Computed values

1. NaCu4O(PO4)2Cl (space group P21/c): r2SCAN+rVV10 unit cell volume (68 atoms) 828.2 Å³
2. RuSbAs (space group P21/c): r2SCAN conventional cell volume 229.3 Å³, number of atoms in the cell 12
3. CuP2Se (space group Pbca): r2SCAN+rVV10 unit cell volume (Z = 8) 604.5 Å³, volume per atom 18.89 Å³
4. LaZrPd6 (space group P4/mmm): PBEsol unit cell volume (8 atoms) 133.8 Å³
5. chalcopyrite copper gallium telluride (space group I-42d): r2SCAN cell volume V 437.2 Å³, number of atoms in the cell 16
6. Sr12GdBi10Cu12ScS36 (space group Pm): r2SCAN unit cell volume 1622 Å³, number of atoms in the cell 72
7. MgH3SCl3 (space group Pm): r2SCAN volume of the unit cell 129.4 Å³, number of atoms in the cell 8
8. Zn4Si2O7(OH)2·H2O (space group Imm2): optB88-vdW unit cell volume (Z = 2) 468.8 Å³
9. MgZn3Cd2S2Se4 (space group Cm): r2SCAN volume of the unit cell (Z = 2) 578.6 Å³
10. rock-salt lanthanum monosulfide: r2SCAN conventional cell volume 203.5 Å³, number of atoms in the cell 8
11. sphene (calcium titanium silicate) (space group C2/c): LDA cell volume (32 atoms) 355.4 Å³
12. ZnCo2N2 (space group C2/m): r2SCAN unit cell volume (Z = 2) 116.2 Å³
13. InAlZnO4 (space group R3m): r2SCAN+D3(BJ)-ATM unit cell volume (hexagonal axes) 233.4 Å³, number of atoms in the cell 21
14. MgBe3S2Te2 (space group R3m): r2SCAN volume of the conventional unit cell (hexagonal axes) 496.2 Å³, number of atoms in the cell 24
15. PdPtNi2 (space group P4/mmm): EAM (force field) unit-cell volume 51.05 Å³, number of atoms in the cell 4
16. OsBe4Ge (space group F-43m): r2SCAN cell volume 229.7 Å³, number of formula units Z 4, volume per atom 9.570 Å³
17. tungsten nitride trichloride (WNCl3) (space group P42nm): rev-vdW-DF2 unit cell volume (Z = 4) 451.6 Å³
18. Au12In3Sb (space group Fmm2): PBEsol unit cell volume 1163 Å³, number of atoms in the cell 64
19. MnNiS2 (space group P4/mmm): MACE-MPA-0 (machine-learned potential) conventional cell volume 59.04 Å³, number of formula units Z 1
20. NiTiB6N6F6 (space group P312): r2SCAN cell volume V (40 atoms) 424.4 Å³, volume per atom 10.61 Å³
21. ErHfNi4 (space group P-3m1): PBE unit cell volume (12 atoms) 172.6 Å³, volume per atom 14.38 Å³
22. IrCo5Ni (space group I4mm): MACE-MPA-0 (machine-learned potential) cell volume V 162.2 Å³, number of formula units Z 2
23. Ta2Nb4AsP5 (space group Cm): PBEsol unit-cell volume (24 atoms) 378.8 Å³
24. cesium tribromide (CsBr3) (space group Pnma): r2SCAN unit cell volume (Z = 4) 646.1 Å³, volume per atom 40.38 Å³
25. Sr4Ir4AlGaSi2 (space group I4mm): r2SCAN unit cell volume 562.9 Å³, number of atoms in the cell 24, volume per atom 23.45 Å³
26. TiNbMo4 (space group F-43m): r2SCAN volume of the conventional unit cell 406.6 Å³, number of atoms in the cell 24
27. Sr2SnCl8 (space group C2/m): r2SCAN unit-cell volume (22 atoms) 623.4 Å³, volume per atom 28.34 Å³
28. KPaAs2 (space group R-3m): r2SCAN+rVV10 unit cell volume (hexagonal axes, Z = 3) 353.3 Å³
29. Mg2SeS (space group I-42d): HSE06 conventional cell volume 392.0 Å³, number of formula units Z 4
30. scheelite-type CaMoO4 (space group I41/a): MS-PBEl unit cell volume 327.5 Å³, number of formula units Z 4
31. Sc7Ga5Ge6O30 (space group P1): PBEsol cell volume (Z = 1) 575.3 Å³
32. Sc2HfN (space group Immm): PBEsol cell volume (8 atoms) 140.3 Å³, volume per atom 17.54 Å³